DFT results

Formula	Symmetry	Theory	States at the Fermi level [per eV per atom]
YMnCoSi2	I-4m2	r2SCAN meta-GGA	0.52
MoCrRh2	I4/mmm	r2SCAN meta-GGA	0.88